Simulation summary

Compound  Space group  Method  Computed E_g (nonpolar reference) [eV]
calcium bismuth titanium oxide (CaBi2TiO6)  R3, No. 146  r²SCAN  3.02
mercury zinc sulfide (Hg2ZnS3)  Cmc21, No. 36  r²SCAN  0.73
AgGaO2  Pna21  r²SCAN  0.72
magnesium molybdenum oxide (Mg3MoO6)  R3, No. 146  r²SCAN  2.86
indium hafnium fluoride (In3HfF9)  Cc, No. 9  r²SCAN  1.27
bismuth titanium vanadium oxide (Bi6TiV2O16)  C2, No. 5  r²SCAN  2.25